HfScSi4 in #38 by r²SCAN -> cell volume V (Z = 2) 197.6 Å³
LaIr3Ge2 in P6/mmm by PBEsol -> cell volume V (6 atoms) 104.5 Å³
Mo2P3 in #187 by PBEsol -> cell volume V (5 atoms) 76.07 Å³
Dy4B4O11F2 in #15 by r²SCAN -> cell volume V 830.8 Å³, number of formula units Z 4
TiCdSeO6 in #163 by PET-MAD-S 1.6 (machine-learned potential) -> cell volume V (18 atoms) 205.9 Å³, volume per atom 11.44 Å³
K3Ag(CN)3 in P-1 by r²SCAN -> cell volume V 536.0 Å³, number of formula units Z 2
Zn3AuZr2 in #166 by r²SCAN -> cell volume V (hexagonal axes) 308.4 Å³, number of formula units Z 3
Pt7Si in #225 by r²SCAN -> cell volume V 480.9 Å³, number of atoms in the cell 32, volume per atom 15.03 Å³